Ni2S3 (R-3) was studied in DFT-r2SCAN, where its V$_{zz}$ at the S nucleus equals -4.13 ×10²¹ V/m², its η of the EFG at S equals 0.47, its unsigned quadrupole coupling constant (QCC) of S equals 6.93 MHz and its frequency of the uppermost S NQR line equals 3.59 MHz. In experiments on Pb0.8Sn0.2Te (alloy, Fm-3m), the band gap is 0.21 eV (300 K, p-type, near-surface region, from extrapolation of capacitance curve, electrolyte capacitance-voltage). Within HLE17, Pb$_{4}$SnTe$_{5}$ (R$\bar{3}$m) is found to have a theoretical lowest direct bandgap of 1.239 eV. Within DFT-r2SCAN, ScCo2SiC (Cmcm) is found to have a formation energy from the elements of -0.54 eV per atom. NaCaGdF$_{6}$ (P3) was studied in DFT-r2SCAN, where its CB1–CB2 separation within the CBM spin channel equals 0.02 eV, its m$_{h}$ equals 16 m0, its density of states effective mass of holes equals 20 m0, its hole effective density of states (Nv) at 300 K equals 2.3e+21 per cm³ and its separation of the two highest valence bands in the VBM spin channel equals 0.02 eV. Within DFT-r2SCAN, TaRhCu (Imm2) is found to have a C11 of 275 GPa, a C12 of 223 GPa, a C13 of 143 GPa, a C22 of 287 GPa, a C23 of 197 GPa and a C33 of 398 GPa. Within DFT-r2SCAN, Lu$_{5}$YN$_{4}$ (R$\bar{3}$m) is found to have a shear modulus G of 58 GPa and a Young's modulus (Y) of 149 GPa. In the lab, LaSi (Pnma) shows a linear thermal expansion coefficient of 8.3 10⁻⁶/K (293 to 793 K). Within DFT-r2SCAN, FeB-type LaSi is found to have a coefficient of thermal expansion (CTE) in the a direction at 300 K of 8.5 ppm/°C, a thermal expansion coefficient along the b axis at 300 K of 12.5 ppm/°C and a c-axis CTE at 300 K of 8.6 ppm/°C. Within DFT-HSE06, In$_{3}$GaAs$_{4}$ (P$\bar{4}$m2) (in the unit cell of In$_{3}$GaSb$_{4}$) is found to have a lowest q = 0 optical phonon frequency ν$_{opt}$ (minus sign if imaginary) of 48.83 cm-1. Within DFT-HSE06, LaCuW2O8 (P-1) is found to have a theoretical E$_{g}$^dir of 2.98 eV, a theoretical band gap in the presence of spin-orbit coupling of 2.88 eV, a density of 7.05 g cm⁻³ and an E$_{hull}$ (compound itself excluded from the hull) of 10 meV per atom. Within r²SCAN+rVV10 with HSE06 band edges, antisite Cd on the Ga sublattice (Cd$_{\mathrm{Ga}}$) in AgCd$_{2}$GaSe$_{4}$ (I$\bar{4}$2m) (at the chemical potential limit most favorable to the defect) is found to have a formation energy with the Fermi level at midgap of 0.65 eV. Cd3SSe2 (P3m1) (+1.2% uniaxial strain along [0001]) was studied in DFT-r2SCAN, where its ΔE vs. the undeformed cell equals 0.674 meV per atom and its applied uniaxial stress (σ > 0 for tension) equals 0.738 GPa. Within r²SCAN+rVV10, TiMo3Se2Te6 (P3m1) (-1% biaxial strain in the (0001) plane) is found to have a unit cell dimension a of 3.497 Å, a c of 27.83 Å, a density of 7.096 g cm⁻³, a mean NN distance of 2.664 Å, a shortest Ti–neighbor distance in the first coordination shell of 2.525 Å and a longest center-to-vertex distance in the Ti coordination polyhedron of 2.778 Å. Within DFT-r2SCAN, Ti4MnCo3 (P4/mmm) is found to have a first-neighbor distance r(Ti–Mn) of 2.54 Å and a first-neighbor distance r(Ti–Co) of 2.56 Å. Within r²SCAN+rVV10 with HSE06 band edges, Ru(0001)/YOF(0001) is found to have an electron Schottky barrier of 2.95 eV. Within r²SCAN+U, CuZnSi$_{2}$O$_{6}$ (C2/c) is found to have a formation energy from the elements of -2.35 eV per atom. Within DFT-r2SCAN, BaPd (P63/mmc) is found to have an atomic volume of 31.1 A^3/atom.